langasite-type Zn3La3SbSi2O14 was studied in r2SCAN shifted to the HSE06 gap, where its long-wavelength limit of the optical refractive index n∞ equals 1.84, its optical permittivity ε_opt equals 3.37, its RI at 589 nm equals 1.86, its long-wavelength refractive-index anisotropy equals 0.005, its birefringence value (Δn) at λ = 589 nm equals 0.006 and its reciprocal dispersive power equals 49.

HgPbCsBr3 (C2/m) was studied in r2SCAN+rVV10, where its electron occupation of the 5p subshell per cesium atom equals 6.0, its occupied Cs 5p band centre relative to the VBM equals -7.64 eV, its electron occupation of the 6s subshell per lead atom equals 2.0, its occupied Pb 6s band centre relative to the VBM equals -6.99 eV, its electron occupation of the 6p subshell per lead atom equals 1.4 and its electron occupation of the 5d subshell per mercury atom equals 10.

Within r2SCAN+rVV10 with HSE06 band edges, YNbO4(22-1) [C2/c] on SrGeO3(10-1) [C2/c] is found to have a valence-band edge of the film above that of the substrate of 0.29 eV and a conduction-band edge of the film above that of the substrate of 0.20 eV.

Within HSE06, Cd on Ga's site in wurtzite GaN (P63mc) is found to have an acceptor ionization energy (−1/0) of 0.47 eV and a (−1/0) thermodynamic transition level below the conduction band edge of 2.73 eV. In the lab, GaN (P63mc) shows a defect level above the valence band of 0.5 eV (for Cd, acceptor, approximate, from broad PL band assuming conduction band to acceptor recombination, photoluminescence) and a defect level above the valence band of 550 meV (for Cd, acceptor).